Computed values

Calculations on WSeCl3 [C2/m] with r²SCAN+rVV10 yield an energy of formation of -0.98 eV/atom. With DFT-PBE, we obtain for Ca2La3Pb3I [P63/mcm] an energy of formation of -0.76 eV/atom. With DFT-r2SCAN, we obtain for LaGeAsO6 [P312] an energy of formation of -2.30 eV/atom. Calculations on Cs2Hg2I5Br [P1] with DFT-r2SCAN yield an energy of formation of -0.99 eV/atom.